Calculations on Sr3Ga2O6 (strontium gallium oxide) (I4/mmm) with evGW0 from r2SCAN yield an evGW0 direct band gap of 4.40 eV.